Calculations on Au6In (P4/mmm) with HSE06 yield a compression modulus of 114 GPa.
Calculations on Cd2Hg2Se5Zn (Imm2) with PBEsol yield a compression modulus of 54 GPa.